DFT results

SrGd6Pd3 [P63mc] | r²SCAN | cell volume V (20 atoms): 572.0 Å³
CuPSe [Pnma] | PBEsol | unit cell volume: 227.3 Å³ | number of formula units Z: 4
orthorhombic Au₂SiSe₂S [Cmc2₁, No. 36] | PBEsol | unit cell volume (24 atoms): 604.9 Å³
rhombohedral Ti₂Si₅C₇ [R3m, No. 160] | r²SCAN | unit-cell volume (hexagonal axes, 42 atoms): 466.7 Å³
tetragonal RbFeSe₂ (rubidium iron selenide) [I-4m2, No. 119] | LDA (remark: not the ground state; doubtful) | unit-cell volume (8 atoms): 187.2 Å³
orthorhombic Ti-Ta-Cu-Pt compound TiTaCu₅Pt [Pmm2, No. 25] | r²SCAN | cell volume V: 108.8 Å³ | number of atoms in the cell: 8 | volume per atom: 13.59 Å³
Cs2CuAu2 [Cmce] | r2SCAN+rVV10 | cell volume: 590.2 Å³ | number of formula units Z: 4
perovskite Ti₃AlC | r²SCAN | cell volume V: 72.35 Å³ | number of atoms in the cell: 5 | volume per atom: 14.47 Å³
tetragonal Mn₃GeN | PBE | volume of the conventional unit cell (20 atoms): 225.2 Å³
CuTi16S32 [R3m] | r²SCAN | unit-cell volume (hexagonal axes, Z = 3): 2865 Å³ | volume per atom: 19.49 Å³
hexagonal Co-Ir-Al compound CoIrAl₆ [P-6m2, No. 187] | r²SCAN | volume of the unit cell: 116.8 Å³ | number of atoms in the cell: 8
monoclinic KFeSeS [C2, No. 5] | r2SCAN+rVV10 | volume of the conventional unit cell (16 atoms): 410.4 Å³
Ir4HgTl3 [P4/mmm] | SCAN+rVV10 | volume of the unit cell: 137.4 Å³ | number of formula units Z: 1
Ti6CSe2 [C2/m] | SevenNet-l3i5 (machine-learned potential) | volume of the conventional unit cell (18 atoms): 276.6 Å³
rhombohedral La₂PbI₂ (lanthanum lead iodide) [R-3m, No. 166] | PET-OMat-S+D3(BJ) (machine-learned potential) | unit cell volume (hexagonal axes): 591.1 Å³ | number of atoms in the cell: 15 | volume per atom: 39.41 Å³
orthorhombic Mn-Ni-Rh-Pt compound MnNiRhPt [Pmmm, No. 47] | r²SCAN | cell volume V (Z = 1): 53.68 Å³
tetragonal MnZnTe₂ (manganese zinc telluride) [P-4m2, No. 115] | LDA (remark: not the ground state) | cell volume (Z = 1): 111.5 Å³
Rb2InBr4Cl [I4mm] | PBEsol | unit-cell volume: 582.2 Å³ | number of formula units Z: 2
Ba2ZrTiO6 [Fm-3m] | PBE | volume of the conventional unit cell: 564.1 Å³ | number of atoms in the cell: 40
ErFe8Al4 [I4/mmm] | r²SCAN | unit cell volume: 361.4 Å³ | number of formula units Z: 2
monoclinic Zn₂Sn₂P₃As [C2, No. 5] | LDA | cell volume: 356.3 Å³ | number of atoms in the cell: 16 | volume per atom: 22.27 Å³
orthorhombic Zn₃SSeTe [Imm2, No. 44] | PBEsol | cell volume (12 atoms): 275.9 Å³ | volume per atom: 22.99 Å³
tetragonal Sr-Cu-Ga compound SrCuGa₃ [I4mm, No. 107] | MACE-MPA-0 (machine-learned potential) | cell volume V (10 atoms): 203.9 Å³
monoclinic ZrTe₂ (zirconium(IV) telluride) [C2/m, No. 12] | PET-OMAD-S (machine-learned potential) | cell volume (18 atoms): 521.7 Å³ | volume per atom: 28.98 Å³